Calculated properties

- cesium hexachlororuthenate(IV) [No. 225]: r2SCAN+rVV10 crystallographic density Dx 3.72 g/cm^3, energy above the lowest-energy combination of other phases -99 meV atom⁻¹, cohesive energy per atom 3.41 eV per atom
- SrGeTeO6 [P312], self-trapped hole: DFT-r2SCAN polaron self-trapping energy 0.89 eV, trap level above the valence band edge 2.21 eV, distortion energy E_dist 1.32 eV